Calculated properties

Task: estimate the DFT-r2SCAN result for AlAs₂Ni₇Sb₂ (space group I4/mmm).
Answer: field gradient Vzz (Al) -0.33 ×10²¹ V/m², field gradient's asymmetry (Al) 0.00, quadrupole coupling size (Al) 1.16 MHz, highest NQR line (Al) 0.348 MHz, field gradient Vzz (Sb) 4.14 ×10²¹ V/m² and field gradient's asymmetry (Sb) 0.00